Computed values

We ran r2SCAN meta-GGA on monoclinic YBiO₄ in P2/c (at T = 300 K) and found that its κph is 3.6 W/mK, its lattice thermal conductivity without isotope scattering is 3.6 W/mK, its κL at 100 nm grain size is 2.7 W/mK, its thermal diffusivity of the lattice is 1.4 mm²/s, its ρc_v is 2.51 MJ/(m³ K) and its mode-heat-capacity-weighted average anharmonic linewidth as a percentage of frequency is 2.9. When ScAs3O9 in Cc (at 300 K) is calculated with r2SCAN meta-GGA, the κph ∥ a is 2.0 W/mK, the lattice thermal conductivity κl in the b direction is 2.0 W/mK and the lattice thermal conductivity κl in the c direction is 1.8 W/mK. We ran r2SCAN meta-GGA on tetragonal Ag₃Ga₂AlSe₆ in I4̄ (at T = 300 K) and found that its κph ∥ a is 0.75 W/mK, its lattice thermal conductivity κl in the b direction is 0.75 W/mK and its lattice thermal conductivity κl in the c direction is 0.66 W/mK. We ran r²SCAN+U on tetragonal MgNi₂O₄ in I4₁/a (at T = 300 K) and found that its κph ∥ a is 22 W/mK, its lattice thermal conductivity κl in the b direction is 22 W/mK and its lattice thermal conductivity κl in the c direction is 24 W/mK. We ran r2SCAN meta-GGA on trigonal CaTaAsO₆ in P3̄1c (at T = 300 K) and found that its κph is 5.8 W/mK, its lattice thermal conductivity without isotope scattering is 5.8 W/mK, its κL at 100 nm grain size is 4.0 W/mK, its thermal diffusivity of the lattice is 2.4 mm²/s, its ρc_v is 2.43 MJ/(m³ K) and its mode-heat-capacity-weighted average anharmonic linewidth as a percentage of frequency is 1.9. When monoclinic Al(TeO₃)F in P2₁/c (at T = 300 K) is calculated with r2SCAN meta-GGA, the κph is 9.1 W/mK, the lattice thermal conductivity without isotope scattering is 9.3 W/mK, the κL at 100 nm grain size is 5.6 W/mK, the thermal diffusivity of the lattice is 3.7 mm²/s, the ρc_v is 2.49 MJ/(m³ K) and the mode-heat-capacity-weighted average anharmonic linewidth as a percentage of frequency is 1.2. We ran r2SCAN meta-GGA on HP-KB3O5 in C2/c (at 600 K) and found that its κph is 2.3 W/mK, its lattice thermal conductivity without isotope scattering is 2.3 W/mK, its κL at 100 nm grain size is 2.2 W/mK, its thermal diffusivity of the lattice is 0.71 mm²/s, its ρc_v is 3.20 MJ/(m³ K) and its mode-heat-capacity-weighted average anharmonic linewidth as a percentage of frequency is 4.9. We ran r²SCAN+rVV10 on trigonal Sr₂CaBi₂ in P3̄m1 (at T = 600 K) and found that its κph ∥ a is 0.67 W/mK, its lattice thermal conductivity κl in the b direction is 0.67 W/mK and its lattice thermal conductivity κl in the c direction is 0.76 W/mK. We ran r2SCAN meta-GGA on monoclinic ordered Mg₀.₅Hg₀.₅S in Cm (at T = 300 K) and found that its κph ∥ a is 1.2 W/mK, its lattice thermal conductivity κl in the b direction is 2.8 W/mK and its lattice thermal conductivity κl in the c direction is 1.0 W/mK. When tetragonal ScIn(AsO₄)₂ in I4̄m2 (at T = 300 K) is calculated with r2SCAN meta-GGA, the κph ∥ a is 6.3 W/mK, the lattice thermal conductivity κl in the b direction is 6.3 W/mK and the lattice thermal conductivity κl in the c direction is 7.4 W/mK. We ran r2SCAN meta-GGA on melilite-type Ho₂Be₂SiO₇ (at T = 300 K) and found that its κph ∥ a is 6.8 W/mK, its lattice thermal conductivity κl in the b direction is 6.8 W/mK and its lattice thermal conductivity κl in the c direction is 8.4 W/mK. When monoclinic Sr₂TmSbO₆ in P2₁/c (at T = 600 K) is calculated with r2SCAN meta-GGA, the κph is 2.0 W/mK, the lattice thermal conductivity without isotope scattering is 2.0 W/mK, the κL at 100 nm grain size is 1.7 W/mK, the thermal diffusivity of the lattice is 0.72 mm²/s, the ρc_v is 2.83 MJ/(m³ K) and the mode-heat-capacity-weighted average anharmonic linewidth as a percentage of frequency is 5.5. When trigonal Li₃LaBi₂ in P3̄m1 (at T = 300 K) is calculated with r2SCAN meta-GGA, the κph is 3.6 W/mK, the lattice thermal conductivity without isotope scattering is 3.6 W/mK, the κL at 100 nm grain size is 2.5 W/mK, the thermal diffusivity of the lattice is 2.3 mm²/s, the ρc_v is 1.56 MJ/(m³ K) and the mode-heat-capacity-weighted average anharmonic linewidth as a percentage of frequency is 2.4. We ran r2SCAN meta-GGA on CuAu-ordered GaAs₀.₅P₀.₅ (at T = 600 K) and found that its κph is 20 W/mK, its lattice thermal conductivity without isotope scattering is 20 W/mK, its κL at 100 nm grain size is 8.8 W/mK, its thermal diffusivity of the lattice is 11 mm²/s, its ρc_v is 1.88 MJ/(m³ K) and its mode-heat-capacity-weighted average anharmonic linewidth as a percentage of frequency is 1.3. When tetragonal Be₂SnGeP₄ in I4̄ (at T = 600 K) is calculated with r2SCAN meta-GGA, the κph is 18 W/mK, the lattice thermal conductivity without isotope scattering is 19 W/mK, the κL at 100 nm grain size is 7.2 W/mK, the thermal diffusivity of the lattice is 8.5 mm²/s, the ρc_v is 2.09 MJ/(m³ K) and the mode-heat-capacity-weighted average anharmonic linewidth as a percentage of frequency is 0.77. When orthorhombic magnesium selenite (MgSeO₃) in Pnma (at T = 600 K) is calculated with r2SCAN meta-GGA, the κph ∥ a is 3.1 W/mK, the lattice thermal conductivity κl in the b direction is 3.3 W/mK and the lattice thermal conductivity κl in the c direction is 3.0 W/mK.